Calculated properties

compound, space group, case, measured, functional, remark, result
CaPd₅P, P4/mmm, -, -, r²SCAN, -, perceptual lightness L* 80; CIELAB a* -2; CIELAB b* 6; chroma C* 7
β-ZrSi, Cmcm, (111) surface, -, r²SCAN, -, r²SCAN adsorption energy E_ads of molecularly adsorbed H₂ -0.35 eV
ordered ScSe₀.₅S₀.₅, R3m, -, -, r²SCAN, -, elastic shear modulus 61.9 GPa; modulus of elasticity 153 GPa; negative ratio of transverse to axial strain 0.24; density 4.39 g/cm3; bulk modulus (K) 97.0 GPa; universal anisotropy index A^U 0.18
CsYbSe₂, P6₃/mmc, T = 300 K, -, r²SCAN+rVV10, -, κL along a 3.1 W/mK; lattice thermal conductivity along [010] 3.1 W/mK; κL along c 2.0 W/mK
Y₂In₂AlN₅, R3̄m, shear strain of +3% between the [0001] and [112̄0] directions, -, PBEsol, -, lowest optical-branch frequency at the BZ center (negative for an imaginary mode) 74.94 cm^-1; average ε∞ 8.925; zero-frequency electronic refractive index (directional average) 2.987
CuCoSnS4, Imma, holes, -, r²SCAN + spin-orbit coupling, "The undoped crystal's own electrons and holes change the coefficient by 10 μV/K or more up to 10¹⁹ per cm³ at 600 K and up to 10²⁰ at 900 K, and the second set's often at heavier doping and lower temperature too. Those values, of which some even have their sign reversed, hang on the gap, and on giving electrons and holes the same relaxation time. r2SCAN usually makes a gap too narrow", Seebeck coefficient at 600 K and a carrier concentration of 1e+18 cm⁻³ -26 μV K⁻¹; Seebeck coefficient at 600 K and a carrier concentration of 1e+19 cm⁻³ 501 μV K⁻¹; Seebeck coefficient at 600 K and a carrier concentration of 1e+20 cm⁻³ 358 μV K⁻¹; Seebeck coefficient at 600 K and a carrier concentration of 1e+21 cm⁻³ 179 μV K⁻¹
RhAgIr₆, P4/mmm, -, -, PBEsol, -, enthalpy of formation 0.22 eV per atom
rock-salt SnS, Fm-3m, -, "SnS (orthorhombic, Pnma): band gap = 1.08 eV (single crystal, 300 K, indirect, optical absorption)", HSE06, -, bandgap calculated with spin–orbit coupling (SOC) 0.14 eV
NiICl₄, C2/c, -, -, HSE06, -, calculated Eg (one spin channel) 3.01 eV
Na₂MgMn₂O₆, C2/m, -, -, HSE06, -, calculated VBM–CBM gap 3.81 eV
Sc₃Pd₂In₃, P6̄2m, -, -, r²SCAN, -, intensity reflection coefficient at 450 nm 46 %; intensity reflection coefficient at 550 nm 55 %; intensity reflection coefficient at 633 nm 59 %; intensity reflection coefficient at 650 nm 59 %
La₂Ni₃MnPb₄, P4̄m2, -, -, r²SCAN, not the ground state; doubtful, DOS spin polarization near EF -4.42 %